Computed values

Crystal & Symmetry & Method & Cell volume (12 atoms) [Å³] \\
\hline
GeSb$_4$Se$_7$ & No. 164 & r2SCAN+D4 & 317.8 \\